a learned potential, quasi-harmonic to first order, at constant pressure, without any electrons' part, on a structure that the potential relaxed and DFT didn't predicts that cubic Zr₂HfN₄ [Fd3̄m, no. 227] has a Cp at room temperature (MLIP) of 133.0 J/(mol K).
a learned potential, harmonic, at constant volume, without any electrons' part, on a structure that the potential relaxed and DFT didn't predicts that Co3Be2Ge2 [R-3m] has a harmonic vibrational heat capacity at T = 298 K using a machine-learning force field (MLFF) of 149.1 J/(mol K).
PBEsol+DMFT predicts that cubic perovskite lanthanum titanium trioxide (LaTiO3) (at 4 GPa) has a Sommerfeld coefficient of 6.440 mJ/(mol K²).
PBEsol+DMFT predicts that monoclinic MoZrTi₂S₈ [P2/m, no. 10] (under uniaxial strain of -1.5% in the [100] direction) has a Sommerfeld coefficient of 17.84 mJ/(mol K²).
PBEsol+DMFT predicts that the hexagonal Ni₃Mg (0001) surface [P6₃/mmc, no. 194] (thickness t = 8.2 Å) has a Sommerfeld coefficient of 56.36 mJ/(mol K²).
r2SCAN+rVV10 predicts that Ga₂O₃–SnO₂–ZnO glass (29 mol% Ga₂O₃, 45.2 mol% SnO₂, 25.8 mol% ZnO) (remark: a learned potential made the glass) has a phonon entropy at room temperature of 2.39 k_B per atom and a ZPE of 68.0 meV/atom.
PET-OMAD-S (machine-learned potential) predicts that Ti3Te [Pm-3n] has a lowest zone-centre optic mode frequency (negative when imaginary) of 98.13 cm-1, a linear CTE α_avg (300 K) of 11.92 ppm/K, a Grüneisen parameter at room temperature of 1.809, a heat capacity Cp at room temperature of 95.52 J/(mol K) and a 298.15 K entropy of 125.20 J/(mol K).
r²SCAN gives orthorhombic Zn₃Nb₂Ti₃ [Immm, no. 71] an energy above the convex hull of 60 meV/atom, a cohesive energy per atom of 4.05 eV per atom, an electronic DOS g(EF) of 0.70 per eV per atom, a bare Sommerfeld coefficient of 13.20 mJ/(mol K²) and a calculated density of 6.75 g cm⁻³.
r²SCAN gives monoclinic Al₇Ga₂V₂ [C2/m, no. 12] an energy above the convex hull of 87 meV/atom, a cohesive energy per atom of 3.81 eV per atom, an electronic DOS g(EF) of 0.39 per eV per atom, a bare Sommerfeld coefficient of 10.1 mJ/(mol K²) and a calculated density of 4.19 g cm⁻³.
r²SCAN predicts that orthorhombic Mn₂TiB₄ [Immm, no. 71] has an energy above the convex hull of 31 meV/atom, a cohesive energy per atom of 5.84 eV per atom, an electronic DOS g(EF) of 0.26 per eV per atom, a bare Sommerfeld coefficient of 4.34 mJ/(mol K²) and a calculated density of 5.61 g cm⁻³.
r2SCAN+U predicts that monoclinic AmCo₄O₈ [C2/m, no. 12] has an energy above the convex hull of 150 meV/atom, an electronic DOS g(EF) of 0.33 per eV per atom, a bare Sommerfeld coefficient of 10.3 mJ/(mol K²), a calculated density of 6.98 g cm⁻³ and a heat of formation with spin-orbit effects included of -1.550 eV per atom.
r²SCAN predicts that Zr3Sb [I-4] has an energy above the convex hull of 0.0 meV/atom, a cohesive energy per atom of 5.48 eV per atom, an electronic DOS g(EF) of 0.60 per eV per atom, a bare Sommerfeld coefficient of 5.64 mJ/(mol K²), a calculated density of 7.08 g cm⁻³ and a heat of formation with spin-orbit effects included of -0.577 eV per atom.
r2SCAN+rVV10 gives YMgScSe4 [Imma] a Cv(50 K) of 53.9 J/(mol K), a Cv(100 K) of 113.4 J/(mol K), a Cv(200 K) of 154.0 J/(mol K), a Cv(298 K) of 164.5 J/(mol K), a Cv(600 K) of 172.2 J/(mol K) and a Cv(1000 K) of 173.6 J/(mol K).
PBEsol+DMFT gives the tetragonal Rh₂CsAs₂ (101) surface [I4/mmm, no. 139] (thickness t = 3.8 Å) a Sommerfeld coefficient of 12.720 mJ/(mol K²).
r2SCAN+rVV10 gives amorphous Ge40Zr40Hf20 oxide (remark: a learned potential made the glass) a phonon entropy at room temperature of 2.27 k_B per atom and a ZPE of 72.5 meV/atom.
r²SCAN gives trigonal TiHf₃C₂Sb₂ [P3m1, no. 156] an energy above the convex hull of 36 meV/atom, a cohesive energy per atom of 6.32 eV per atom, an electronic DOS g(EF) of 0.49 per eV per atom, a bare Sommerfeld coefficient of 9.28 mJ/(mol K²), a calculated density of 10.55 g cm⁻³ and a heat of formation with spin-orbit effects included of -0.805 eV per atom.
PBEsol+DMFT predicts that tetragonal CrTi₄S₄ [I4/m, no. 87] (at the lattice parameters of V₄CrS₄) has a Sommerfeld coefficient of 10.152 mJ/(mol K²).
GGA-PBEsol gives rhombohedral Ba₂NCl [R3̄m, no. 166] a lowest zone-centre optic mode frequency (negative when imaginary) of 66.39 cm-1, a linear CTE α_avg (300 K) of 15.98 ppm/K, an in-plane (⊥ c) coefficient of linear thermal expansion at room temperature of 16.53 ppm/K, an αc at room temperature of 14.88 ppm/K, a Grüneisen parameter at room temperature of 1.483 and a heat capacity Cp at room temperature of 97.60 J/(mol K).
r²SCAN predicts that tetragonal BiAg₃Pd₄ [I4/mmm, no. 139] has an energy above the convex hull of 21 meV/atom, a cohesive energy per atom of 3.55 eV per atom, an electronic DOS g(EF) of 0.32 per eV per atom, a bare Sommerfeld coefficient of 6.00 mJ/(mol K²), a calculated density of 11.69 g cm⁻³ and a heat of formation with spin-orbit effects included of -0.109 eV per atom.
r²SCAN gives 4H-AlN [P63mc] a phonon contribution to the entropy (T = 50 K) of 0.2 J/(mol K), a phonon contribution to the entropy (T = 100 K) of 2.0 J/(mol K), a phonon contribution to the entropy (T = 200 K) of 10.0 J/(mol K), a phonon contribution to the entropy (T = 298 K) of 19.6 J/(mol K), a phonon contribution to the entropy (T = 600 K) of 45.6 J/(mol K) and a phonon contribution to the entropy (T = 1000 K) of 68.8 J/(mol K). When AlN (hexagonal, P63mc) is measured, the standard entropy is 20 J/(mol K) (298.15 K).
r2SCAN+rVV10 gives As₁₃Sb₃₂Te₅₅ glass (at.%) (remark: a learned potential made the glass) a phonon entropy at room temperature of 5.98 k_B per atom and a ZPE of 17.8 meV/atom.
PET-OMAD-S (machine-learned potential) gives rhombohedral silver indium ditelluride (AgInTe2) [R3̄m, no. 166] a lowest zone-centre optic mode frequency (negative when imaginary) of 54.89 cm-1, a linear CTE α_avg (300 K) of 21.18 ppm/K, a Grüneisen parameter at room temperature of 2.247, a heat capacity Cp at room temperature of 102.56 J/(mol K) and a 298.15 K entropy of 201.04 J/(mol K). Experiment gives AgInTe2 (I-42d) a linear thermal expansion coefficient of 5.5 10⁻⁶/K.
r²SCAN predicts that tetragonal AuRu₂Sc₃ [P4/mmm, no. 123] has an energy above the convex hull of 0.0 meV/atom, a cohesive energy per atom of 5.43 eV per atom, an electronic DOS g(EF) of 0.39 per eV per atom, a bare Sommerfeld coefficient of 5.52 mJ/(mol K²), a calculated density of 8.58 g cm⁻³ and a heat of formation with spin-orbit effects included of -0.759 eV per atom.
r²SCAN predicts that tetragonal AuAgScY [P4mm, no. 99] has an energy above the convex hull of 35 meV/atom, a cohesive energy per atom of 4.20 eV per atom, an electronic DOS g(EF) of 0.62 per eV per atom, a bare Sommerfeld coefficient of 5.88 mJ/(mol K²), a calculated density of 8.48 g cm⁻³ and a heat of formation with spin-orbit effects included of -0.611 eV per atom.
r²SCAN predicts that Fe3Sn [Pmmn] has an energy above the convex hull of 115 meV/atom, a cohesive energy per atom of 4.20 eV per atom, an electronic DOS g(EF) of 0.49 per eV per atom, a bare Sommerfeld coefficient of 4.68 mJ/(mol K²), a calculated density of 8.39 g cm⁻³ and a heat of formation with spin-orbit effects included of 0.116 eV per atom.
r²SCAN gives cubic Co₂₁Mn₂B₆ [Fm3̄m, no. 225] a volume V at room temperature of 9.88 Å^3/atom, a theoretical density at a temperature of 300 K of 8.19 g cm⁻³, a bulk modulus without zero-point or thermal effects of 207 GPa, a modulus of hydrostatic compression at a temperature of 0 K of 202 GPa, a modulus of hydrostatic compression at a temperature of 300 K of 197 GPa and a constant-pressure heat capacity at room temperature of 658 J/(mol K).
PBEsol+DMFT predicts that Fe2Co7 [P-31m] has a Sommerfeld coefficient of 99.54 mJ/(mol K²).
PBEsol+DMFT predicts that tetragonal PdAu [I4₁/amd, no. 141] (at the lattice parameters of AuCu) has a Sommerfeld coefficient of 2.076 mJ/(mol K²).
r²SCAN gives Ni-alloyed Cu₃Al (Ni site fraction 9/18 on the Cu sublattice) a volumetric change from elements to compound of -6.31 %, a heat of formation of -0.328 eV/atom and a formation energy relative to competing phases of 0.036 eV/atom.
r²SCAN gives orthorhombic Zn₃Pt₂RhZrY₂ [Amm2, no. 38] an energy above the convex hull of 59 meV/atom, a cohesive energy per atom of 4.78 eV per atom, an electronic DOS g(EF) of 0.61 per eV per atom, a bare Sommerfeld coefficient of 12.87 mJ/(mol K²), a calculated density of 9.48 g cm⁻³ and a heat of formation with spin-orbit effects included of -0.871 eV per atom.
r2SCAN+U predicts that trigonal TiCoTeO₆ [P3̄1c, no. 163] has a Cv(50 K) of 19.8 J/(mol K), a Cv(100 K) of 58.5 J/(mol K), a Cv(200 K) of 124.2 J/(mol K), a Cv(298 K) of 163.8 J/(mol K), a Cv(600 K) of 205.2 J/(mol K) and a Cv(1000 K) of 216.9 J/(mol K).
PBEsol+DMFT predicts that cubic V₃Mn₃Si₂ [Pn3̄m, no. 224] has a Sommerfeld coefficient of 67.848 mJ/(mol K²).